DFT results

We ran a photodiode's simulation (drift-diffusion, with HSE06's gap and AMSET on r2SCAN's bands) on Ruddlesden-Popper ZrBa$_{2}$O$_{4}$ (space group I4/mmm, #139) and found that its bandwidth (BW) as a photodiode is 2.39 GHz, its product of 3 dB bandwidth and QE is 2.39 GHz, its saturation current density J$_{sat}$ is 498.6 A/cm² and its quantum efficiency under 193 nm illumination is 100 %.